At the r2SCAN+rVV10 level, the (01-18) surface of Sb2TeSe2 [R-3m] (ending in Se over Sb, from the bulk band edges) shows a valence band maximum below the vacuum level of 4.81 eV.
According to HSE, the (010) Ni3Ta2S8 surface [Pbam] (top layer S, then Ni and S, from the bulk band edges) has a valence band maximum below the vacuum level of 6.30 eV.